Task: estimate the r2SCAN result for α-ScO(OH) (Pnma).
Answer: absolute value of the nuclear quadrupole coupling constant of hydrogen 0.236 MHz and frequency of the uppermost H NQR line 0.178 MHz

Task: estimate the r2SCAN result for Sr2Ir4InSn3 intermetallic (P-4m2).
Answer: absolute value of the nuclear quadrupole coupling constant of indium 38.7 MHz and frequency of the uppermost In NQR line 6.46 MHz

Task: estimate the r2SCAN result for Zr2InAl2 intermetallic (P4/mbm).
Answer: absolute value of the nuclear quadrupole coupling constant of indium 5.13 MHz, frequency of the uppermost In NQR line 0.854 MHz, EFG tensor eigenvalue V_zz for Al 1.69 ×10²¹ V/m², Al quadrupolar asymmetry parameter η_Q 0.96, absolute value of the nuclear quadrupole coupling constant of aluminum 5.98 MHz and frequency of the uppermost Al NQR line 1.59 MHz

Q: What does r2SCAN+U give for the barium lanthanum iron oxide Ba2LaFe3O9 (P-3m1)?
A: The absolute value of the nuclear quadrupole coupling constant of lanthanum is 35.3 MHz and the frequency of the uppermost La NQR line is 7.56 MHz.

Task: estimate the r2SCAN result for the lanthanum scandium germanide La2ScGe2 (P4/mbm).
Answer: absolute value of the nuclear quadrupole coupling constant of scandium 16.6 MHz, frequency of the uppermost Sc NQR line 3.55 MHz, EFG tensor eigenvalue V_zz for Ge 10.0 ×10²¹ V/m², Ge quadrupolar asymmetry parameter η_Q 0.35, absolute value of the nuclear quadrupole coupling constant of germanium 47.5 MHz and frequency of the uppermost Ge NQR line 7.84 MHz

Task: estimate the r2SCAN+rVV10 result for CsCuIBr6 (P1).
Answer: absolute value of the nuclear quadrupole coupling constant of copper 61.2 MHz, frequency of the uppermost Cu NQR line 31.5 MHz, EFG tensor eigenvalue V_zz for I -150 ×10²¹ V/m², I quadrupolar asymmetry parameter η_Q 0.19, absolute value of the nuclear quadrupole coupling constant of iodine 2491 MHz and frequency of the uppermost I NQR line 742 MHz

Task: estimate the r2SCAN result for Mn2Pd4GaSb (R-3m).
Answer: absolute value of the nuclear quadrupole coupling constant of gallium 4.60 MHz, frequency of the uppermost Ga NQR line 2.30 MHz, EFG tensor eigenvalue V_zz for Sb 2.38 ×10²¹ V/m², Sb quadrupolar asymmetry parameter η_Q 0.00, absolute value of the nuclear quadrupole coupling constant of antimony 31.2 MHz and frequency of the uppermost Sb NQR line 9.36 MHz

Q: What does r2SCAN give for the strontium cobalt gallium nitride SrCo2GaN (Cmcm)?
A: The absolute value of the nuclear quadrupole coupling constant of cobalt is 46.3 MHz, the frequency of the uppermost Co NQR line is 9.49 MHz, the EFG tensor eigenvalue V_zz for Ga is 8.58 ×10²¹ V/m², the Ga quadrupolar asymmetry parameter η_Q is 0.10, the absolute value of the nuclear quadrupole coupling constant of gallium is 35.5 MHz and the frequency of the uppermost Ga NQR line is 17.8 MHz.

Task: estimate the r2SCAN result for CoGaRhS4 (P4122).
Answer: absolute value of the nuclear quadrupole coupling constant of gallium 4.46 MHz, frequency of the uppermost Ga NQR line 2.54 MHz, EFG tensor eigenvalue V_zz for Rh -3.37 ×10²¹ V/m² and Rh quadrupolar asymmetry parameter η_Q 0.27

Q: What does r2SCAN give for ZnIn14Ga intermetallic (Cmmm)?
A: The absolute value of the nuclear quadrupole coupling constant of gallium is 5.76 MHz and the frequency of the uppermost Ga NQR line is 2.89 MHz.

Q: What does r2SCAN+rVV10 give for KAlSiS4 (I-4)?
A: The absolute value of the nuclear quadrupole coupling constant of aluminum is 2.59 MHz, the frequency of the uppermost Al NQR line is 0.777 MHz, the EFG tensor eigenvalue V_zz for Si is 2.32 ×10²¹ V/m², the Si quadrupolar asymmetry parameter η_Q is 0.00, the EFG tensor eigenvalue V_zz for S is 12.1 ×10²¹ V/m² and the S quadrupolar asymmetry parameter η_Q is 0.47.

Q: What does r2SCAN+U give for Ag2CuCoO4 (P2/m)?
A: The absolute value of the nuclear quadrupole coupling constant of cobalt is 14.8 MHz and the frequency of the uppermost Co NQR line is 3.13 MHz.